DFT results

r²SCAN gives La5Sb3As in P6_3/mcm a density of 6.66 g/cm³, a cohesive energy of 4.77 eV/atom and a states at Fermi level of 0.595 per eV per atom.

r²SCAN predicts that LaCuTe2 in Pnma has a density of 5.96 g/cm³, an energy above competing phases of 85 meV/atom and a cohesive energy of 4.23 eV/atom.

In experiments on SrPbO3 (Pnma), the density is 7.79 g/cm³ (orthorhombic distorted perovskite). GGA-PBE predicts that strontium metaplumbate in Pnma has a density of 7.42 g/cm³, an energy above competing phases of -38 meV/atom and a cohesive energy of 4.49 eV/atom.

Experiment gives BiRhSe (P213) a density of 10.47 g/cm³ (pyrite type, 298 K, ordered, X-ray density). r²SCAN+rVV10 predicts that BiRhSe in P2_13 has a density of 10.32 g/cm³, an energy above competing phases of -110 meV/atom and a cohesive energy of 4.19 eV/atom.

r²SCAN+U predicts that KFeI4 in I4_1/a has a density of 3.80 g/cm³ and an energy above competing phases of 44 meV/atom.

In the lab, PbI2 (P-3m1) shows a density of 6.2 g/cm³ (300 K) and a cohesive energy of 2.02 eV per atom (heats of formation). GGA-PBE gives plumbous iodide in P-3m1 a density of 5.16 g/cm³, an energy above competing phases of -674 meV/atom and a cohesive energy of 2.53 eV/atom.

GGA-PBE gives Rb2Ni3Te4 in Fmmm a density of 5.13 g/cm³, an energy above competing phases of 17 meV/atom and a cohesive energy of 3.28 eV/atom.

r²SCAN predicts that Pt2Ga7Si in P-4m2 has a density of 8.54 g/cm³, a cohesive energy of 3.86 eV/atom and a states at Fermi level of 0.355 per eV per atom.

r²SCAN predicts that Sr2H2(BH4)I in R3m has a density of 2.90 g/cm³ and a cohesive energy of 3.18 eV/atom.

r²SCAN gives MnOsN2 in Pc a density of 10.28 g/cm³, an energy above competing phases of 319 meV/atom, a cohesive energy of 5.21 eV/atom and a states at Fermi level of 0.24 per eV per atom.

r²SCAN+rVV10 predicts that NbTe2Cl6 in C2/m has a density of 3.44 g/cm³, an energy above competing phases of 12 meV/atom and a cohesive energy of 3.34 eV/atom.

r²SCAN predicts that RbNbS2 in R3m has a density of 4.75 g/cm³, an energy above competing phases of 57 meV/atom and a cohesive energy of 4.61 eV/atom.

r²SCAN predicts that Fe6ZnGa in Fm-3m has a density of 8.10 g/cm³, an energy above competing phases of 13 meV/atom, a cohesive energy of 4.10 eV/atom and a states at Fermi level of 0.42 per eV per atom.

r²SCAN+rVV10 predicts that SrFe2O4·H2O in Cm has a density of 4.44 g/cm³ and a cohesive energy of 4.89 eV/atom.

r²SCAN gives Co9Ni in R-3m a density of 9.08 g/cm³, an energy above competing phases of 14 meV/atom, a cohesive energy of 4.71 eV/atom and a states at Fermi level of 0.70 per eV per atom.

r²SCAN predicts that ordered Hg0.5Cd0.5O in C2/m has a density of 8.83 g/cm³, an energy above competing phases of -17 meV/atom and a cohesive energy of 2.66 eV/atom.